DFT results

Within SG4, Pd2Ag2Zn [I4/mmm] is found to have a volume of the unit cell of 150.4 Å³ and a number of formula units Z of 2.

cubic NbCo2Pb [Fm-3m, cubic] was studied in r²SCAN, where its volume of the unit cell (Z = 4) equals 244.6 Å³.